Computed values

formula	space group	method	remark	result
orthorhombic BaSr<sub>2</sub>Zn<sub>4</sub> intermetallic	Immm	r²SCAN	-	barium 5d density of states at the Fermi energy per eV per barium atom 1.41; strontium 4d density of states at the Fermi energy per eV per strontium atom 0.92; zinc 3d density of states at the Fermi energy per eV per zinc atom 0.005
R-3m Sr3V2O8(0001) on P63/mmc WSe2(0001)	-	r2SCAN+rVV10 with HSE06 band edges	-	ΔE<sub>v</sub> (Sr<sub>3</sub>V<sub>2</sub>O<sub>8</sub> relative to WSe<sub>2</sub>) -0.78 eV; ΔE<sub>c</sub> (Sr<sub>3</sub>V<sub>2</sub>O<sub>8</sub> relative to WSe<sub>2</sub>) 3.03 eV
orthorhombic gadolinium manganese boride Gd<sub>3</sub>MnB<sub>7</sub>	Cmcm	r²SCAN	-	shear modulus G 131 GPa; E 306 GPa; Poisson's ratio 0.17; ρ 7.74 g/cm3; bulk modulus −V(∂P/∂V) 154 GPa; universal elastic anisotropy (A<sub>U</sub>) 0.10
amorphous Sr0.8Ca0.2O1 on 4H-SiC	-	r2SCAN with hybrid band edges	a learned potential made the glass; this method failed a lab check: barrier for electrons	electron barrier height -0.493 eV